Computed values

- orthorhombic Nb4V2Si5 [Ibam]: r2SCAN meta-GGA perceptual lightness L* 76, redness (a*) -1, CIE b* 0.00, CIELAB chroma C* 1
- monoclinic RhPtZn [Pm]: r2SCAN meta-GGA perceptual lightness L* 85, redness (a*) 1, CIE b* 6, CIELAB chroma C* 6
- rhombohedral ordered AuGa0.5Al0.5 [R3m]: r2SCAN meta-GGA perceptual lightness L* 90, redness (a*) 0.00, CIE b* 4, CIELAB chroma C* 4
- tetragonal Hf2TiIn [I4/mmm]: r2SCAN meta-GGA perceptual lightness L* 79, redness (a*) -1, CIE b* 4, CIELAB chroma C* 5
- Nb2PtSe4S2 [C2/m]: r2SCAN+rVV10 perceptual lightness L* 67, redness (a*) 0.00, CIE b* -1, CIELAB chroma C* 1
- TaMoIr2 [I4/mmm]: r2SCAN meta-GGA perceptual lightness L* 81, redness (a*) -2, CIE b* -1, CIELAB chroma C* 2
- tetragonal LaMgBi2 [P4/mmm]: r2SCAN+rVV10 perceptual lightness L* 75, redness (a*) 6, CIE b* 0.00, CIELAB chroma C* 6
- cubic SeBr2 [Fd-3m]: r2SCAN+rVV10 perceptual lightness L* 67, redness (a*) 6, CIE b* 21, CIELAB chroma C* 22